DFT results

| Compound | Space group | Case | Functional | Remark | Result |
|---|---|---|---|---|---|
| zirconium diphosphide (ZrP2) | Pnma, orthorhombic | mobile electrons | r²SCAN+SOC | The undoped crystal's own electrons and holes change the coefficient by 10 μV/K or more up to 10²¹ per cm³ at 300 K, up to 10²¹ at 600 K and up to 10²¹ at 900 K, and the second set's often at heavier doping and lower temperature too. Those values hang on the overlap, and on giving electrons and holes the same relaxation time. r2SCAN can close a real gap. HSE06 gives these bands no gap | absolute Seebeck coefficient S(T = 900 K) at doping level N = 1e+18 cm⁻³ -14 μV/K; absolute Seebeck coefficient S(T = 900 K) at doping level N = 1e+19 cm⁻³ -14 μV/K; absolute Seebeck coefficient S(T = 900 K) at doping level N = 1e+20 cm⁻³ -16 μV/K; absolute Seebeck coefficient S(T = 900 K) at doping level N = 1e+21 cm⁻³ -28 μV/K |
| Pt4Au3Sn | I4/mmm | - | r²SCAN | - | computed Eg 0.00 eV |